Calculated properties

YNi2Cu10 (Fmmm) by r2SCAN → real part of the dielectric function at 633 nm -7.8, absorptive part ε$_{2}$ of the complex permittivity for 633 nm light 17
CaPdAg (Imma) by r2SCAN → real part of the dielectric function at 633 nm -8.2, absorptive part ε$_{2}$ of the complex permittivity for 633 nm light 13
Y$_{2}$ScIr$_{2}$ (P4/mbm) by r2SCAN → real part of the dielectric function at 633 nm 0.14, absorptive part ε$_{2}$ of the complex permittivity for 633 nm light 22
Sr2Pd3Ag (R-3m) by r2SCAN → real part of the dielectric function at 633 nm -0.72, absorptive part ε$_{2}$ of the complex permittivity for 633 nm light 19
SrAu$_{4}$In (F-43m) by r2SCAN → real part of the dielectric function at 633 nm -12, absorptive part ε$_{2}$ of the complex permittivity for 633 nm light 18
Ca$_{2}$Sn$_{3}$ (Cmce) by r2SCAN → real part of the dielectric function at 633 nm -0.71, absorptive part ε$_{2}$ of the complex permittivity for 633 nm light 16
Ca$_{3}$IrIn$_{3}$Sn$_{2}$ (P-62m) by r2SCAN → real part of the dielectric function at 633 nm 1.2, absorptive part ε$_{2}$ of the complex permittivity for 633 nm light 22
PtAuZn$_{6}$ (R-3m) by r2SCAN → real part of the dielectric function at 633 nm -11, absorptive part ε$_{2}$ of the complex permittivity for 633 nm light 19